compound, space group, functional, remark, result, experiment
C13H9N3O5, "P2_1, monoclinic", r2SCAN+SOC, -, valence spin splitting 0.00 meV; conduction spin splitting 0.00 meV, -
(10-2)-oriented BeZnS2 surface, "Cm, monoclinic", r2SCAN meta-GGA, -, surface energy 0.61 J/m², -
rock-salt ScN, "Fm-3m, cubic", r2SCAN meta-GGA, -, formation energy -2.18 eV per atom, "formation enthalpy -297.9 kJ/mol (NaCl type, 298 K)"
Cr2BiGdO6, "Pmc2_1, orthorhombic", r2SCAN meta-GGA, the magnetic order is undecided, largest atomic moment 6.86 μB; magnetisation 0.00 T; lead of parallel spins over the best other order -32 meV per magnetic atom, -
KLu2F7, Cmmm, r2SCAN meta-GGA, -, electron mass (along c) 0.53 m_e; electron mass (along a) 0.61 m_e; electron mass (along b) 0.62 m_e, -
Mo3Cu2Se4, "P-1, triclinic", r2SCAN meta-GGA, -, shear modulus 25 GPa; Young's modulus 66 GPa, -
FeMnZr2, "P4/mmm, tetragonal", r2SCAN meta-GGA, -, magnetisation 0.57 T; spin polarisation at Fermi level -43 %, -
TiSrF5, "C2/c, monoclinic", r2SCAN+U, -, magnetic moment 0.00 μB per atom, -